Computed values

| crystal | space group | case | theory | defect formation energy at the valence band maximum (q = +1) [eV] | defect formation energy at the valence band maximum (q = 0) [eV] | defect formation energy at the valence band maximum (q = -1) [eV] |
|---|---|---|---|---|---|---|
| Ca2SiSe4 | Pnma, No. 62 | substitutional phosphorus impurity at the silicon site, at the chemical potential limit most favorable to the defect | r2SCAN+rVV10 with HSE06 band edges | -0.45 | 1.51 | 3.77 |